We ran DFT (r2SCAN) on Sc3Ni4P4 (Immm) and found that its convex hull distance ΔE_hull is 8 meV atom⁻¹, its crystal binding energy relative to isolated atoms is 5.19 eV per atom, its total DOS at the Fermi energy is 0.29 per eV per atom, its unrenormalised electronic heat capacity coefficient is 7.6 mJ/(mol K²) and its ρ is 5.59 g/cm^3.

We ran r2SCAN+rVV10 on Ca3Tl5Cl12 (P-62m) and found that its convex hull distance ΔE_hull is 42 meV atom⁻¹, its crystal binding energy relative to isolated atoms is 3.60 eV per atom, its total DOS at the Fermi energy is 0.26 per eV per atom, its unrenormalised electronic heat capacity coefficient is 12.4 mJ/(mol K²), its ρ is 4.62 g/cm^3 and its SOC-corrected formation energy is -1.844 eV per atom.

We ran PBEsol+DMFT on Nb2Pt (I4/mcm) and found that its Sommerfeld coefficient is 7.530 mJ/(mol K²).

When Ba2Ge3 (Cmcm) is calculated with DFT (r2SCAN), the convex hull distance ΔE_hull is 64 meV atom⁻¹, the crystal binding energy relative to isolated atoms is 3.75 eV per atom, the total DOS at the Fermi energy is 0.56 per eV per atom, the unrenormalised electronic heat capacity coefficient is 6.65 mJ/(mol K²) and the ρ is 5.44 g/cm^3.